Within r2SCAN, IrAuSn2 (P-3m1) is found to have an electron phonon coupling lambda of 0.49, a three lowest branches share of lambda of 50 %, a superconducting temperature of 0.59 K, a superconducting temperature anisotropic of 0.63 K, a superconducting temperature by McMillan's formula of 0.68 K and a superconducting temperature by Allen and Dynes formula of 0.70 K. Within r2SCAN, YCuS2 (C2/m) (on the lattice of YCuSe2) is found to have a hole mass (harmonic mean over directions) of 0.802 m_e, a shear modulus (Hill average) of 29.65 GPa, a Young's modulus (Hill average) of 69.83 GPa, a Poisson's ratio (Hill average) of 0.177 and a longitudinal speed of sound in a polycrystal of 4.415 km/s.